First-principles data

Formula & Space group & Case & Method & Work function [eV] \\
\hline
TaMoGaB3 (tantalum molybdenum gallium boride) & Cmcm, no. 63 & (010)-oriented surface & DFT (r2SCAN) & 4.1 \\